## orthorhombic Mn₂Pd₅Sb (Pbam)
r2SCAN meta-GGA results
3d orbital population per Mn atom (occupied states): 5.4
occupied Mn 3d band centre relative to EF: -3.50 eV
4d orbital population per Pd atom (occupied states): 9.4
occupied Pd 4d band centre relative to EF: -3.34 eV
5s orbital population per Sb atom (occupied states): 1.6
occupied Sb 5s band centre relative to EF: -10.62 eV